Computed values

BaMn$_4$O$_{12}$ (Im$\bar{3}$m, no. 229) by r2SCAN meta-GGA => unit-cell volume 404.9 Å³, number of atoms in the cell 34, volume per atom 11.91 Å³
Li2ZrF6 (P-31m) by GGA-PBEsol => unit-cell volume 99.54 Å³, number of atoms in the cell 9, volume per atom 11.06 Å³
HfGeW2Si2 (Amm2) by r2SCAN meta-GGA => cell volume V (12 atoms) 185.4 Å³, volume per atom 15.45 Å³
TiMoCS (P-6m2) by GGA-PBE => conventional cell volume (Z = 2) 101.6 Å³
Ag$_6$SiWO$_8$ (R3, no. 146) by GGA-PBE => cell volume V (hexagonal axes, Z = 3) 763.6 Å³
WPt$_3$ (Pm$\bar{3}$m, no. 221) by N12 => volume of the conventional unit cell (Z = 1) 60.69 Å³
Hf3Co3Ge2Si (P21/m) by GGA-PBE => cell volume V 269.3 Å³, number of atoms in the cell 18
BaRu$_2$P$_2$ (I4/mmm, no. 139) by r2SCAN meta-GGA => unit cell volume (Z = 2) 199.3 Å³
ScPd$_5$Te (P4/mmm, no. 123) by r2SCAN meta-GGA => unit-cell volume (7 atoms) 122.1 Å³, volume per atom 17.44 Å³
Tc5RuSb (P21/m) by r2SCAN meta-GGA => volume of the conventional unit cell (Z = 10) 1098 Å³
SnGe3Si8 (P3m1) by GFN1-xTB (tight binding) => cell volume 279.6 Å³, number of atoms in the cell 12
YNbF$_8$ (P4$_2$/mmc, no. 131) by GGA-PBE => unit-cell volume 417.4 Å³, number of atoms in the cell 20
Si$_5$C$_2$N$_4$ (P31m, no. 157) by HSE06 hybrid DFT => volume of the unit cell 117.3 Å³, number of formula units Z 1, volume per atom 10.66 Å³
SrPCl (I4mm, no. 107) by GGA-PBEsol => cell volume (Z = 2) 170.6 Å³, volume per atom 28.44 Å³
HfBeSi (I41md) by r²SCAN+rVV10 => volume of the unit cell 167.9 Å³, number of formula units Z 4
Tl2O (P63mc) by rev-vdW-DF2 => unit cell volume 141.1 Å³, number of atoms in the cell 6, volume per atom 23.52 Å³
TaAuAl (P63/mmc) by r2SCAN meta-GGA => unit cell volume 99.20 Å³, number of atoms in the cell 6, volume per atom 16.53 Å³
MnFe$_2$Co (Pmm2, no. 25) by PET-OMat-S (machine-learned potential) => cell volume V 90.87 Å³, number of formula units Z 2, volume per atom 11.36 Å³
Hg$_2$Zn$_8$S$_2$Te$_7$Se (C2, no. 5) by GGA-PBEsol => unit cell volume (40 atoms) 1067 Å³, volume per atom 26.68 Å³
Sc3Al2BN6 (P3m1) by GGA-PBE => unit cell volume (Z = 1) 143.2 Å³
InGaSeTe (Fmmm, no. 69) by RPBE => unit-cell volume 1009 Å³, number of formula units Z 8, volume per atom 31.54 Å³
PrMnB4 (I4/mmm) by r2SCAN meta-GGA => conventional cell volume 535.2 Å³, number of formula units Z 8
RuPd3Ni2Si3 (Amm2) by HSE06 hybrid DFT => unit cell volume 231.4 Å³, number of formula units Z 2
Ga$_4$AsBi$_3$ (R3m, no. 160) by GGA-PBEsol => cell volume (hexagonal axes) 704.9 Å³, number of atoms in the cell 24